First-principles data

Q: What does WC give for monoclinic BaCa2C3N6 [C2/m] (remark: doubtful: it includes the strain energy of another functional's geometry)?
A: The enthalpy of formation is -1.0 eV atom⁻¹.

Q: What does r2SCAN + SOC give for monoclinic C9H6F3NOS [P2_1]?
A: The spin-orbit-induced spin splitting in the valence band is 0.00 meV and the conduction-band spin splitting is 1 meV.

Task: estimate the HSE06 result for S on O's site in BiO(IO3) [Pca21] (site 4a at 0.15 0.7 0.23).
Answer: ε(2+/4+) − Ev 1.34 eV, Ec − ε(2+/4+) 2.20 eV, ε(0/2+) − Ev 2.04 eV and Ec − ε(0/2+) 1.51 eV

Q: What does r2SCAN give for orthorhombic ScTaRh2Bi2 [Pmn2_1]?
A: The ⟨q_Bader⟩(Sc) is 1.56 e, the ⟨q_Bader⟩(Ta) is 1.38 e, the ⟨q_Bader⟩(Rh) is -1.25 e and the ⟨q_Bader⟩(Bi) is -0.22 e.

Task: estimate the r2SCAN result for ScRuB2 [Pnma].
Answer: lightness in the CIE L*a*b* color space 77, a* 0.00, CIE 1976 b* coordinate 5 and CIELAB chroma C* 5

Q: What does r2SCAN+rVV10 give for Dy2S2IBr [Pmm2] (remark: 4f levels left out)?
A: The formation energy relative to the convex hull is 5 meV atom⁻¹, the density ρ is 5.27 g/cm^3 and the formation energy with SOC is -2.177 eV atom⁻¹.

Q: What does r2SCAN give for monoclinic NiPt5 [C2/m]?
A: The elastic modulus c46 is -21.9 GPa.

Task: estimate the r2SCAN result for tetragonal URh2Si2 [I4/mmm].
Answer: electron occupation of the 3p subshell per silicon atom 2.6 and occupied Si 3p band center relative to the Fermi level -4.06 eV

Q: What does HSE06 + SOC give for Ca2MgBi2 [Cmc21]?
A: The conductivity-to-relaxation-time ratio (undoped, c direction, 300 K) is 0.025 ×10¹⁸ per Ω m s, the conductivity-to-relaxation-time ratio (undoped, c direction, 600 K) is 0.39 ×10¹⁸ per Ω m s and the conductivity-to-relaxation-time ratio (undoped, c direction, 900 K) is 1.1 ×10¹⁸ per Ω m s.

Q: What does HSE06 give for zinc-blende GaSb [F-43m] (+3% biaxial strain in the (110) plane, other dimensions held) (remark: doubtful: the result may have an error that comes from the set-up or the analysis)?
A: The calculated direct gap Eg,dir is 0.239 eV, the energy relative to the unstrained structure is 22.27 meV atom⁻¹ and the mean biaxial stress (tension positive) is 4.073 GPa.
Experimentally, unstrained GaSb (zincblende, F-43m) has a band gap of 0.75 eV (300 K).

Task: estimate the r2SCAN+U result for a randomly mixed alloy of Ta2V0.25Fe0.75O6 [P4_2/mnm].
Answer: site-averaged size of the atomic-sphere spin moment on iron 3.49 μB and site-averaged size of the atomic-sphere spin moment on vanadium 2.15 μB

Q: What does r2SCAN give for tetragonal La2Ir5AlB2 [P4/mbm]?
A: The enthalpy of formation is -0.6 eV atom⁻¹.